Calculated properties

According to DFT-r2SCAN, intermetallic La₃ZnGa₂ (P4/mmm, #123) has a resistivity times mean free path along worst axis of 23.7 ×10⁻¹⁶ Ω m².